1. orthorhombic BrCa2O3Ru (Cmcm): r2SCAN+rVV10 volume of the conventional unit cell 426.2 Å³, number of formula units Z 4
2. rock salt tantalum monoxide: r2SCAN meta-GGA volume of the conventional unit cell (8 atoms) 88.89 Å³
3. tetragonal aluminum boride Al5B8 (I4/mmm): r2SCAN meta-GGA volume of the conventional unit cell (26 atoms) 257.7 Å³, volume per atom 9.910 Å³
4. Mg2Cu3Ga4 (Fmmm): r2SCAN meta-GGA volume of the conventional unit cell (Z = 4) 553.7 Å³
5. tetragonal barium hafnium nitride BaHfN2 (I-42d): PET-MAD-S 1.6 (machine-learned potential) volume of the conventional unit cell (Z = 4) 303.5 Å³, volume per atom 18.97 Å³
6. tetragonal rubidium sodium oxide RbNaO (P4/nmm): DFT (PBEsol) volume of the conventional unit cell 134.5 Å³, number of atoms in the cell 6
7. orthorhombic Se2TeY2 (Immm): DFT (PBEsol) volume of the conventional unit cell (Z = 2) 308.6 Å³
8. ScAlRh2 (P4/mmm): r2SCAN+rVV10 volume of the conventional unit cell 58.98 Å³, number of atoms in the cell 4
9. chalcocyanite (copper sulfate): DFT (PBE) volume of the conventional unit cell 291.8 Å³, number of atoms in the cell 24
10. Sc2PBi (P63/mmc): r2SCAN+SOC volume of the conventional unit cell (Z = 2) 180.5 Å³
11. monoclinic BrFeO5Te2 (P21/c): r2SCAN+D4 volume of the conventional unit cell (Z = 8) 1202 Å³
12. monoclinic CdSe2Te2Zn3 (Pm): Stillinger-Weber (force field) volume of the conventional unit cell 214.1 Å³, number of formula units Z 1, volume per atom 26.76 Å³
13. orthorhombic potassium gold zirconium sulfide K2Au2ZrS4 (C222): DFT (PBEsol) volume of the conventional unit cell 447.0 Å³, number of atoms in the cell 18
14. AlGaP2Te4Se4 (P1): MACE-MPA-0 (machine-learned potential) volume of the conventional unit cell 377.3 Å³, number of formula units Z 1
15. RbAgS (P4/nmm): r2SCAN meta-GGA volume of the conventional unit cell (Z = 2) 153.6 Å³
16. orthorhombic calcium palladium phosphide CaPd3P (Aea2): r2SCAN meta-GGA volume of the conventional unit cell (40 atoms) 712.8 Å³
17. monoclinic MnO6RbWY (P21): r2SCAN+U+rVV10 volume of the conventional unit cell 276.6 Å³, number of formula units Z 2
18. tetragonal V-Cr-Mn compound V4CrMn3 (P4/mmm): SevenNet-0 (machine-learned potential) volume of the conventional unit cell 95.43 Å³, number of formula units Z 1
19. orthorhombic ordered In0.5Al0.5As0.75Sb0.25 (Pmm2): PET-MAD-S 1.6 (machine-learned potential) volume of the conventional unit cell (8 atoms) 216.5 Å³
20. hexagonal close-packed tantalum: WC volume of the conventional unit cell (2 atoms) 36.49 Å³
21. In3Ga3AlAs7 (R3m): PET-MAD-S 1.6+D3(BJ) (machine-learned potential) volume of the conventional unit cell (hexagonal axes, Z = 3) 1043 Å³
22. orthorhombic lead palladium oxide (Imma): r2SCAN meta-GGA volume of the conventional unit cell 243.5 Å³, number of atoms in the cell 16
23. orthorhombic Ti-Ga-Sn compound Ti6GaSn (Pmm2): r2SCAN meta-GGA volume of the conventional unit cell 136.8 Å³, number of formula units Z 1
24. tetragonal Hf-Ti-Ir-Cu compound Hf2Ti2IrCu (P4/mmm): r2SCAN+SOC volume of the conventional unit cell (6 atoms) 101.2 Å³, volume per atom 16.87 Å³